DFT results

1. SrBi2Mo4O16 (C2/c): DFT-r2SCAN Bader volume averaged over Sr sites 18.0 Å3, Bader volume averaged over Bi sites 16.5 Å3, Bader volume averaged over Mo sites 9.8 Å3, Bader volume averaged over O sites 14.4 Å3
2. V$_3$W$_{13}$ (Amm2): DFT-r2SCAN Bader volume averaged over V sites 10.5 Å3, Bader volume averaged over W sites 16.5 Å3
3. CaAu6Al4 (P-6m2): DFT-r2SCAN Bader volume averaged over Ca sites 14.1 Å3, Bader volume averaged over Au sites 25.8 Å3, Bader volume averaged over Al sites 7.7 Å3
4. Sr$_{13}$Si$_{14}$O (C2/m): DFT-r2SCAN Bader volume averaged over Sr sites 20.8 Å3, Bader volume averaged over Si sites 32.1 Å3, Bader volume averaged over O sites 16.2 Å3